Task: estimate the HSE06 result for monoclinic BaThTe4 in C2/m.
Answer: calculated band gap 0.00 eV

Task: estimate the r²SCAN result for tetragonal LaNi4As3 in P4/mmm.
Answer: states at the Fermi level 0.77 per eV per atom

Q: What does r²SCAN give for MgScHf2N4 in Imma?
A: The permittivity at 633 nm (ε1) is 0.56 and the permittivity at 633 nm (ε2) is 0.68.

Q: What does r2SCAN shifted to the HSE06 gap give for triclinic Zn3(HPO4)(SeO3)2·H2O in P-1?
A: The onset of direct absorption at 1 per μm is 6.34 eV, the calculated onset above band gap is 0.17 eV, the onset of direct absorption at 10 per μm is 6.60 eV, the direct absorption at 589 nm is 0.00 per μm and the efficiency of an ideal solar cell 0.5 μm thick by direct absorption is 0.0 %.

Q: What does HSE06 give for monoclinic Co2V2O5(SeO3)2(102) surface in P2_1/m (O-terminated, with O, 3 O, O4Se, Co2V2O2 and Se beneath, from the bulk band edges)?
A: The surface electron affinity is 4.34 eV.

Task: estimate the r²SCAN result for CdZnO2 in Pna21.
Answer: electron density of states mass 0.12 m_e, effective density of conduction states at 300 K 9.9e+17 per cm³, distance to the next conduction band 3.97 eV, hole mass 1.8 m_e, hole density of states mass 2.6 m_e and effective density of valence states at 300 K 1.1e+20 per cm³

Task: estimate the r²SCAN result for ThCr2Si2-type LaPd2As2.
Answer: mean on site force constant (La) 78 N/m, mean on site force constant (Pd) 61 N/m and mean on site force constant (As) 120 N/m

Task: estimate the r²SCAN result for tetragonal Y3RuPt2 in P4/mmm.
Answer: mean Bader charge (Y) 1.67 e, mean Bader charge (Ru) -1.63 e and mean Bader charge (Pt) -1.68 e

Task: estimate the r²SCAN result for monoclinic FeCuP6 in C2/m.
Answer: absorption of a small sphere in water (400 to 700 nm) 9.8 μm²/μm³ and absorption of a small sphere in water (700 to 1350 nm) 4.4 μm²/μm³

Q: What does HSE06 with spin-orbit coupling give for orthorhombic BaCaAu2As2 in Pnnm?
A: The band gap by HSE06 with spin-orbit coupling is 0.00 eV and the inversion energy by HSE06 (negative if inverted) is -0.59 eV.

Q: What does r2SCAN+rVV10 give for a-Ge39Se20Si10Te31 (remark: a learned potential made the glass)?
A: The density is 4.854 g/cm³, the Young's modulus is 26.947 GPa, the mean coordination is 2.973, the mean bond length is 2.563 Å and the formation energy is -0.030 eV/atom.

Task: estimate the r2SCAN+U result for Ca2CrF8 in P-1.
Answer: net moment 0.18 μB/atom